Computed values

Q: What does MACE-MPA-0 (machine-learned potential) give for Li4HfZrO6 [C2]?
A: The unit-cell volume (24 atoms) is 247.4 Å³.

Task: estimate the DFT (PBEsol) result for NaCl-type barium monoselenide.
Answer: unit-cell volume (Z = 4) 282.0 Å³

Task: estimate the HSE06+D3(BJ) result for triclinic C4H5N3O5 [P-1].
Answer: unit-cell volume (Z = 2) 336.9 Å³

Q: What does r²SCANh give for orthorhombic RbAuO2 [Cmcm]?
A: The unit-cell volume is 343.7 Å³ and the number of formula units Z is 4.

Task: estimate the r²SCAN+rVV10 result for triclinic Ti2ON2 [P1].
Answer: unit-cell volume 416.4 Å³ and number of atoms in the cell 40

Task: estimate the vdW-DF-cx result for tetragonal YInGa2N4 [I-4].
Answer: unit-cell volume (16 atoms) 221.5 Å³

Q: What does DFT (PBEsol) give for orthorhombic Ag3PtCu2Al2 [Fmmm]?
A: The unit-cell volume is 463.6 Å³ and the number of formula units Z is 4.

Task: estimate the DFT (PBE) result for monoclinic InGa5N6 [Cm].
Answer: unit-cell volume (Z = 2) 298.6 Å³

Task: estimate the r2SCAN meta-GGA result for orthorhombic Ba2Sc2O5 [Pbam].
Answer: unit-cell volume 281.5 Å³ and number of formula units Z 2

Task: estimate the WC result for LiLaSTe [P3m1].
Answer: unit-cell volume 115.1 Å³, number of formula units Z 1 and volume per atom 28.78 Å³

Q: What does r2SCAN meta-GGA give for Y8P3NTe4 [R-3m]?
A: The unit-cell volume (hexagonal axes) is 1189 Å³ and the number of atoms in the cell is 48.

Q: What does DFT (PBE) give for HfMo2 [Fd-3m]?
A: The unit-cell volume is 434.0 Å³ and the number of atoms in the cell is 24.